Q: What does r2SCAN give for the Mg-Y-Al-In compound Mg₃Y₆Al₂In (Immm)?
A: The unit cell volume (24 atoms) is 612.2 Å³ and the volume per atom is 25.51 Å³.

Task: estimate the PBEsol result for BaPdSn (P63/mmc).
Answer: conventional cell volume (Z = 2) 176.6 Å³

Task: estimate the MACE-MPA-0 (machine-learned potential) result for tantalum tungsten silicide (TaWSi₄) (C2/m).
Answer: cell volume (Z = 2) 167.5 Å³

Q: What does r²SCAN+rVV10 give for cesium selenide (Cs₂Se) (P3̄m1)?
A: The cell volume V is 138.8 Å³ and the number of atoms in the cell is 3.

Q: What does PBEsol give for ZnTe (P42/mnm)?
A: The cell volume (8 atoms) is 235.4 Å³ and the volume per atom is 29.43 Å³.

Task: estimate the WC result for rhombohedral BaTiO₃ (R3m).
Answer: unit cell volume (hexagonal axes) 191.9 Å³, number of atoms in the cell 15 and volume per atom 12.79 Å³

Q: What does r2SCAN give for yttrium scandium indium nitride (YSc₂InN₄) (P2/m)?
A: The volume of the unit cell is 100.6 Å³, the number of atoms in the cell is 8 and the volume per atom is 12.58 Å³.

Q: What does r2SCAN give for Pb₃Fe₂O₄Cl₂ (I4/mmm)?
A: The conventional cell volume is 370.0 Å³, the number of formula units Z is 2 and the volume per atom is 16.82 Å³.

Task: estimate the r²SCAN+U result for zinc cobalt oxide (ZnCo₃O₄) (Pm).
Answer: unit-cell volume (8 atoms) 95.36 Å³ and volume per atom 11.92 Å³

Q: What does r2SCAN give for lithium titanium sulfide (LiTi₂S₄) (C2/m)?
A: The unit cell volume is 252.1 Å³ and the number of formula units Z is 2.

Q: What does r²SCANh give for CuAgSi₄P₆ (Cm)?
A: The volume of the unit cell is 445.5 Å³ and the number of atoms in the cell is 24.

Task: estimate the HSE06 result for the Sc-Cu-Sn compound ScCuSn (P6₃mc).
Answer: unit cell volume (Z = 2) 115.1 Å³